DFT results

At the DFT (r2SCAN) level, Pt₃Cu₃In₂ in Pmmm shows an energy above hull of 58 meV/atom, a cohesive energy of 4.52 eV/atom, a states at Fermi level of 0.24 per eV per atom, an unenhanced Sommerfeld coefficient of 4.64 mJ/(mol K²), a density of 13.86 g/cm³ and a formation energy with spin-orbit coupling of -0.312 eV/atom.
At the PBEsol+DMFT level, CrRh₂ in Cmcm shows an electronic heat capacity coefficient γ of 7.800 mJ/(mol K²).